First-principles data

When BeZn2Te3 [P3m1] (at 1 GPa) is calculated with CHGNet 0.3.0 (machine-learned potential), the min. optical phonon freq. at Γ (imag. as negative) is 24.40 cm-1. We ran DFT-PBEsol on MgSc3N [Pm-3m] and found that its min. optical phonon freq. at Γ (imag. as negative) is 192.1 cm-1. We ran PET-MAD-S 1.6 (machine-learned potential) on NiAs-type scandium monotelluride [P6_3/mmc] (uniaxial [11-20] strain of +1.5%) and found that its min. optical phonon freq. at Γ (imag. as negative) is 117.3 cm-1. When GaPS2TeSe [P1] is calculated with DFT-r2SCAN, the min. optical phonon freq. at Γ (imag. as negative) is 59.80 cm-1, the relative permittivity ε_r (electronic contribution, averaged over directions) is 6.438 and the static refractive index n(0) averaged over directions is 2.537.